Compound & Symmetry & Functional & Result \\
\hline
NiGa$_2$CrO$_6$ & C2/c & r2SCAN+U & modulus of rigidity (G) 73.9 GPa; Young modulus 195 GPa; Poisson's ratio 0.32; ρ 5.48 g/cc; B 179 GPa; universal anisotropy index A^U 0.49 \\
PdVSe4 & P-3m1 & r2SCAN & modulus of rigidity (G) 18 GPa; Young modulus 46 GPa \\